Calculated properties

Task: estimate the DFT-r2SCAN result for SrCa2Ga (Cmcm).
Answer: states at the Fermi level 0.34 per eV per atom

Q: What does DFT-r2SCAN give for NaPtCd2 (Fm-3m)?
A: The states at the Fermi level per eV per atom of its element (Pt 5d) is 0.22 and the states at the Fermi level per eV per atom of its element (Cd 4d) is 0.005.

Q: What does DFT-r2SCAN give for LaSeO3F (P2_1/c)?
A: The calculated least direct gap is 4.39 eV.

Task: estimate the r2SCAN + SOC result for SbAs3Se6 (P2_1/m) (remark: The undoped crystal's own electrons and holes change the coefficient by 10 μV/K or more up to 10¹⁸ per cm³ at 600 K and up to 10¹⁹ at 900 K, and the second set's often at heavier doping and lower temperature too. Those values, of which some even have their sign reversed, hang on the gap, and on giving electrons and holes the same relaxation time. r2SCAN usually makes a gap too narrow. HSE06 gives these bands a gap of 0.91 eV).
Answer: undoped carriers of each sign (300 K) 1.4e+14 per cm³, undoped carriers of each sign (600 K) 1.9e+17 per cm³ and undoped carriers of each sign (900 K) 2.8e+18 per cm³

Q: What does DFT-r2SCAN give for Ru2MgSc3 (P4/mmm)?
A: The bulk modulus is 86 GPa.

Q: What does DFT-r2SCAN give for hexagonal yttrium phosphate (T/K = 600)?
A: The lattice thermal conductivity within one 100 nm grain (a) is 1.6 W/(m K), the lattice thermal conductivity within one 100 nm grain (b) is 1.6 W/(m K) and the lattice thermal conductivity within one 100 nm grain (c) is 2.5 W/(m K).

Q: What does DFT-r2SCAN give for GaCu3S4 (P-43m)?
A: The least plasma energy over polarisations is 3.64 eV, the ratio of the second-greatest to the greatest of the three principal plasma energies is 1, the share of sunlight that a flat surface absorbs is 50 %, the transmittance of daylight through a film 200 nm thick is 22 %, the plasmonic quality −ε1/ε2 at 555 nm is 0.00 and the reflectance at 555 nm is 4 %.

Task: estimate the DFT-PBEsol result for AlNi2 (I4/mcm).
Answer: formation energy -0.20 eV/atom